Computed values

## Mn2B (space group I4/mcm)
GGA-PBEsol results
density of states within about 0.2 eV of the Fermi energy: 0.792 states/eV per atom

## HgB4O7 (space group Pmn21)
HSE results
magnetization M: 0.00 μB/atom

## h-BN (space group P6_3/mmc, No. 194), hydrogen at an interstitial site next to a boron-on-nitrogen antisite defect (H_i–B_N)
HSE results
remark: shallow levels aren't counted
max. stable charge state: 1 e
lowest stable net charge: -1 e

## O6 Sn1 Sr1 Te1 (space group P312, No. 149), terbium at the strontium position (TbSr), optimal growth conditions for forming the defect
r2SCAN with HSE06 band edges results
remark: further charges may be stable
formation energy at the VBM for charge state +1: -2.07 eV
formation energy at the VBM for charge state -1: 6.44 eV

## wurtzite SiC, (11-20) in-plane biaxial strain of +1.6%
r²SCAN results
lattice parameter a: 3.109 Å
cell length c: 5.129 Å
mass density: 3.133 g/cm^3
average nearest-neighbor distance ⟨dNN⟩: 1.893 Å
minimum first-shell distance around Si: 1.893 Å
longest Si bond length in the first coordination shell: 1.924 Å
measured: unstrained SiC (wurtzite, P63mc): a = 3.076, c = 5.048 Å (298 K); unstrained SiC (α (2H), P63mc): density = 3.18 g/cm³ (single crystal, whiskers)

## Al2 Ca1 O4 (space group P2_1/m, No. 11)
HSE06 with spin-orbit coupling results
computed E_gap: 6.91 eV

## CuPt-ordered InGaAs2
HSE06+SOC results
undoped thermopower at 300 K with ∇T along a: -422 μV/K
undoped thermopower at 600 K with ∇T along a: -241 μV/K
undoped thermopower at 900 K with ∇T along a: -166 μV/K
intrinsic Scc(300 K): -615 μV/K
intrinsic Scc(600 K): -302 μV/K
intrinsic Scc(900 K): -189 μV/K

## Cs2Rb2CdSb2 (space group R-3m)
r2SCAN+rVV10 results
Rb quadrupolar coupling magnitude: 18.9 MHz
highest NQR transition frequency for Rb: 9.44 MHz
Vzz at the Cd nucleus: -27.7 ×10²¹ V/m²
asymmetry parameter η of the Cd EFG tensor: 0.00
Vzz at the Sb nucleus: 15.9 ×10²¹ V/m²
asymmetry parameter η of the Sb EFG tensor: 0.00

## amorphous Si-C-H-N (22 at.% C, 22 at.% H and 11 at.% N, balance Si, ρ = 2.372 g/cm³)
r2SCAN+rVV10 results
remark: a learned potential made the glass
Cahill-Watson-Pohl minimum thermal conductivity at T = 300 K: 1.5 W m⁻¹ K⁻¹
high-T Cahill-Watson-Pohl minimum thermal conductivity: 2.0 W m⁻¹ K⁻¹
longitudinal sound speed cL: 8.40 km/s
transverse acoustic velocity: 5.13 km/s

## bilayer As2S3
r2SCAN+rVV10 results
normal stiffness: 56.5 GPa/nm
tangential interface stiffness (Kt): 15.7 GPa/nm
vertical gap between the layers' outermost atomic centres: 2.135 Å

## MgMnFeO4 (space group P4122)
HSE results
computed smallest direct gap: 2.34 eV

## MnIr(110)/hexagonal cadmium sulfide (10-10)
r2SCAN+rVV10 results
shortest distance across the interface: 2.33 Å
interface dipole: -0.03 eV

## Bi3 Rh6 Si1 Sr1 (space group P-6m2, No. 187)
r²SCAN results
Vzz at the Sr nucleus: -0.62 ×10²¹ V/m²
asymmetry parameter η of the Sr EFG tensor: 0.00
Sr quadrupolar coupling magnitude: 4.56 MHz
highest NQR transition frequency for Sr: 0.760 MHz
Vzz at the Si nucleus: 0.25 ×10²¹ V/m²
asymmetry parameter η of the Si EFG tensor: 0.00

## Al1 P1 S3 Zn3 (space group Amm2, No. 38), temperature: 300
r²SCAN results
c-axis lattice thermal conductivity at 300 K from the Boltzmann transport equation with r2SCAN: 15.72 W m⁻¹ K⁻¹

## Mn3 Ni6 Pd2 Pt1 (space group C2/m, No. 12)
r2SCAN+rVV10 results
volume per atom: 12.4 A^3/atom

## Ge1 Se1 (space group Pm-3m, No. 221)
GGA-PBEsol results
density of states within about 0.2 eV of the Fermi energy: 0.578 states/eV per atom
average Fermi velocity: 8.172 10⁵ m/s